Calculated properties

| crystal | space group | theory | remark | result |
|---|---|---|---|---|
| Ga3NAsSb | Imm2 | SevenNet-0 (machine-learned potential) | - | unit-cell volume (12 atoms) 251.4 Å³ |
| Na2SrAsH | P4/mmm | r²SCAN | - | unit-cell volume (Z = 1) 106.2 Å³ |
| Zr6SiAs2 | P-62m | r²SCAN+D3(BJ)+SOC | - | unit-cell volume 175.8 Å³; number of formula units Z 1 |
| Ta2Nb6Mo | P-1 | r²SCAN | - | unit-cell volume (9 atoms) 159.4 Å³ |
| V3GaO8 | Cm | HSE06 | - | unit-cell volume (Z = 2) 272.7 Å³ |
| HoSI | Pmmn | CHGNet 0.3.0+D3(BJ) (machine-learned potential) | - | unit-cell volume 197.8 Å³; number of atoms in the cell 6; volume per atom 32.96 Å³ |
| Hf2SiGeO8 | Pmmm | PBEsol | - | unit-cell volume 128.3 Å³; number of formula units Z 1 |
| InAl3N3As | P3m1 | optB88-vdW | - | unit-cell volume 119.0 Å³; number of formula units Z 1; volume per atom 14.87 Å³ |
| BiSbS3 | Cm | LDA | - | unit-cell volume (Z = 4) 466.2 Å³ |
| HfZrCl8 | P2 | LDA | - | unit-cell volume 242.8 Å³; number of formula units Z 1; volume per atom 24.28 Å³ |
| terbium oxysulfide | I4/mmm | r²SCAN | - | unit-cell volume 169.4 Å³; number of formula units Z 2 |
| LuSH | P4/nmm | PBE | - | unit-cell volume (Z = 2) 86.79 Å³; volume per atom 14.47 Å³ |
| EuNi3Al6 | Pmmn | PBE+U | - | unit-cell volume (Z = 2) 321.6 Å³ |
| LiRuGa2 | Fm-3m | PBEsol+SOC | - | unit-cell volume (16 atoms) 214.6 Å³ |
| AlTiTaO6 | P42nm | PBEsol | - | unit-cell volume 185.5 Å³; number of atoms in the cell 18 |
| TiNbMn2Co4 | P4/mmm | r²SCAN | - | unit-cell volume (8 atoms) 103.2 Å³ |
| CsTlHfF6 | P312 | PBEsol | - | unit-cell volume 213.1 Å³; number of formula units Z 1 |
| KLaZrTiO6 | P2/m | PBE | - | unit-cell volume 132.7 Å³; number of atoms in the cell 10 |
| LaMn2SiN | Cmcm | PBEsol | not the ground state | unit-cell volume (Z = 4) 280.9 Å³ |
| In5N3As2 | I-4m2 | PET-OMat-S (machine-learned potential) | - | unit-cell volume (20 atoms) 415.8 Å³ |
| Hg2SSe | P-4m2 | SCAN+rVV10 | - | unit-cell volume (4 atoms) 108.6 Å³; volume per atom 27.15 Å³ |
| magnesium hafnate | R-3 | PBE | - | unit-cell volume (hexagonal axes) 353.7 Å³; number of formula units Z 6 |
| Hf3ZrC4 | Pm-3m | r²SCAN | - | unit-cell volume (8 atoms) 101.1 Å³ |
| CaLa2Zn | P4/mmm | r²SCAN+SOC | - | unit-cell volume (4 atoms) 135.9 Å³ |